Simulation summary

[HSE06 + spin-orbit coupling] CaS2O3·6H2O in P-1, positive charge carriers (holes) (remark: The holes are so heavy that they may hop rather than move in bands, which the calculation assumes): Seebeck coefficient at 600 K (doping 1e+18 per cm³) = 813 μV/K, Seebeck coefficient at 600 K (doping 1e+19 per cm³) = 615 μV/K, Seebeck coefficient at 600 K (doping 1e+20 per cm³) = 416 μV/K, Seebeck coefficient at 600 K (doping 1e+21 per cm³) = 213 μV/K
[HSE06 + spin-orbit coupling] TiTeSe4 in Imma, positive charge carriers (holes): Seebeck coefficient at 600 K (doping 1e+18 per cm³) = 326 μV/K, Seebeck coefficient at 600 K (doping 1e+19 per cm³) = 188 μV/K, Seebeck coefficient at 600 K (doping 1e+20 per cm³) = 112 μV/K
[r2SCAN + spin-orbit coupling] LaSnF7 in P21/c, holes (remark: The holes are so heavy that they may hop rather than move in bands, which the calculation assumes): Seebeck coefficient at 600 K (doping 1e+18 per cm³) = 806 μV/K, Seebeck coefficient at 600 K (doping 1e+19 per cm³) = 607 μV/K, Seebeck coefficient at 600 K (doping 1e+20 per cm³) = 409 μV/K, Seebeck coefficient at 600 K (doping 1e+21 per cm³) = 210 μV/K
[r2SCAN + spin-orbit coupling] PtLaSbO6 in P312, positive charge carriers (holes) (remark: The holes are so heavy that they may hop rather than move in bands, which the calculation assumes): Seebeck coefficient at 600 K (doping 1e+18 per cm³) = 837 μV/K, Seebeck coefficient at 600 K (doping 1e+19 per cm³) = 638 μV/K, Seebeck coefficient at 600 K (doping 1e+20 per cm³) = 440 μV/K, Seebeck coefficient at 600 K (doping 1e+21 per cm³) = 241 μV/K
[HSE06 + spin-orbit coupling] K2ZrI6O18 in R-3, conduction electrons: Seebeck coefficient at 600 K (doping 1e+18 per cm³) = -725 μV/K, Seebeck coefficient at 600 K (doping 1e+19 per cm³) = -526 μV/K, Seebeck coefficient at 600 K (doping 1e+20 per cm³) = -328 μV/K, Seebeck coefficient at 600 K (doping 1e+21 per cm³) = -128 μV/K